Simulation summary

| formula | symmetry | method | result |
|---|---|---|---|
| AlBN2 | P3m1, #156 | PBEsol | volume of the conventional unit cell (Z = 1) 32.87 Å³ |
| Sn2In2Ag2Cs | R-3m, #166 | r2SCAN | unit cell volume (hexagonal axes) 626.9 Å³; number of atoms in the cell 21 |
| Pt3V2 | Cmcm, #63 | PET-OMat-S (machine-learned potential) | unit cell volume (Z = 4) 292.9 Å³; volume per atom 14.64 Å³ |
| Ti7C6 | R-3m, #166 | r2SCAN | conventional cell volume (hexagonal axes, 39 atoms) 424.7 Å³ |
| SnCo4Se8 | F-43m, #216 | r2SCAN | unit cell volume (52 atoms) 1087 Å³; volume per atom 20.91 Å³ |
| AlInLi2Se4 | I-42m, #121 | PET-MAD-S 1.6 (machine-learned potential) | unit cell volume 391.4 Å³; number of formula units Z 2 |
| Sn2BiKO6 | P4/mmm, #123 | r2SCAN | unit-cell volume 133.2 Å³; number of formula units Z 1 |
| NpAgO4 | Pbcm, #57 | r2SCAN | cell volume (Z = 4) 327.6 Å³ |